Computed values

* Na3AlAs2 in Ibam: a model fitted to full electron-phonon transport (PBEsol, on bands fitted to HSE06's) peak n-type power factor (PF) 4 μW/(cm K²)